First-principles data

When In2Ga2NSb3 in No. 156 is calculated with PBEsol, the unit-cell volume is 215.8 Å³ and the number of formula units Z is 1.

When Rb2CuAgZn2Se4 in No. 12 is calculated with r2SCAN, the unit cell volume is 538.1 Å³, the number of atoms in the cell is 20 and the volume per atom is 26.91 Å³.